First-principles data

## Ge1 Rh4 Zn3 [P4/mmm, No. 123], element: Zn
PBEsol, harmonic results
ratio of the lowest phonon gap's upper edge to its lower (1 if there is no gap) by PBEsol: 1
zero-point energy by PBEsol: 32.2 meV per atom
vibrational entropy at 298 K by PBEsol: 252.8 J/(mol K)
mean frequency of Zn's vibrations by PBEsol: 190 cm⁻¹
mean force constant of Zn by PBEsol: 150 N/m
root-mean-square displacement of Zn along one axis at 0 K by PBEsol: 0.039 Å

## pyrite-type ZnSe2
PBEsol, harmonic results
ratio of the lowest phonon gap's upper edge to its lower (1 if there is no gap) by PBEsol: 1.413
zero-point energy by PBEsol: 24.7 meV per atom
vibrational entropy at 298 K by PBEsol: 117.6 J/(mol K)